Computed values

MgGeP2 (I-42d)
functional: PET-OMAD-S (machine-learned potential)
cell volume V (16 atoms): 351.1 Å³
volume per atom: 21.94 Å³

Cd2ZnS2Se (Imm2)
functional: PBEsol
cell volume V: 286.7 Å³
number of formula units Z: 2

Ba₂Mg₅Zn₄ (No. 12)
functional: r2SCAN
cell volume V: 594.2 Å³
number of atoms in the cell: 22

SnZr₃ (No. 139)
functional: r2SCAN
cell volume V: 180.6 Å³
number of atoms in the cell: 8